DFT results

PET-OMat-S (machine-learned potential) gives the Pd-Au-Ag-In compound Pd4Au3Ag2In3 (No. 164) a unit-cell volume (Z = 1) of 213.2 Å³ and a volume per atom of 17.77 Å³.
DFT-PBEsol gives the Li-Mg compound Li7Mg (No. 187) a unit cell volume (Z = 1) of 160.0 Å³ and a volume per atom of 20.00 Å³.
DFT-r2SCAN gives Ge2Sn (No. 164) a cell volume V of 161.3 Å³ and a number of formula units Z of 2.
vdW-DF2 gives B19 PtTi (No. 51) a volume of the unit cell (4 atoms) of 67.52 Å³ and a volume per atom of 16.88 Å³.
DFT-PBEsol predicts that SnGeSi4 (I-4m2) has a unit cell volume (Z = 2) of 270.7 Å³.
r2SCAN+rVV10 gives TaTe2O6Cl (No. 166) a unit cell volume (hexagonal axes) of 513.6 Å³ and a number of atoms in the cell of 30.
MACE-MPA-0 (machine-learned potential) gives the Tm-Zn-Sn compound TmZnSn (No. 194) a volume of the unit cell of 133.3 Å³, a number of atoms in the cell of 6 and a volume per atom of 22.22 Å³.
DFT-r2SCAN predicts that Ti2CN (Pmma) has a conventional cell volume of 78.57 Å³ and a number of atoms in the cell of 8.
TM predicts that MoWB (Cmcm) has a unit cell volume (12 atoms) of 146.1 Å³.
DFT-r2SCAN predicts that the barium strontium oxide BaSr3O4 (No. 65) has a conventional cell volume of 291.2 Å³ and a number of formula units Z of 2.
DFT (LDA) gives the sodium strontium arsenide Na4SrAs2 (No. 166) a unit cell volume (hexagonal axes, Z = 3) of 502.0 Å³.
DFT-PBEsol gives FeCoB2 (Amm2) a volume of the conventional unit cell (8 atoms) of 61.62 Å³ and a volume per atom of 7.702 Å³.
r2SCAN+rVV10 gives the tin tungsten oxide SnWO4 (No. 52) a unit cell volume of 325.0 Å³ and a number of formula units Z of 4.
PET-MAD-S 1.6 (machine-learned potential) gives the sodium strontium gallium fluoride NaSrGaF6 (No. 149) a unit cell volume of 130.9 Å³ and a number of atoms in the cell of 9.
rVV10 predicts that H2InBr5 (P1) has a volume of the unit cell (8 atoms) of 221.0 Å³.
OFR2 gives VPd2Au (R-3m) a conventional cell volume (hexagonal axes) of 178.6 Å³ and a number of atoms in the cell of 12.
PBE+D3(BJ) predicts that the niobium tin selenide NbSn2Se6 (No. 12) has a unit cell volume of 439.6 Å³, a number of atoms in the cell of 18 and a volume per atom of 24.42 Å³.
DFT-HSE06 gives ordered Ta0.75Nb0.25AsSe (No. 6) a unit cell volume of 228.4 Å³ and a number of atoms in the cell of 12.
SevenNet-l3i5 (machine-learned potential) gives the vanadium platinum silicide VPtSi (No. 216) a unit-cell volume of 197.4 Å³ and a number of formula units Z of 4.
DFT-PBEsol gives the indium sulfide In3S4 (No. 65) a unit cell volume of 312.1 Å³ and a number of atoms in the cell of 14.
DFT-r2SCAN gives the tantalum cobalt gallium arsenide Ta2Co2GaAs (No. 122) a volume of the unit cell of 363.6 Å³ and a number of formula units Z of 4.
optB88-vdW predicts that the tin telluride SnTe (No. 63) has a volume of the conventional unit cell (8 atoms) of 277.2 Å³ and a volume per atom of 34.65 Å³.
r2SCAN+rVV10 gives Zn4PF5 (No. 1) a unit cell volume (80 atoms) of 1040 Å³.
DFT-r2SCAN predicts that CaRbBrI2 (No. 11) has a volume of the conventional unit cell (10 atoms) of 426.4 Å³ and a volume per atom of 42.64 Å³.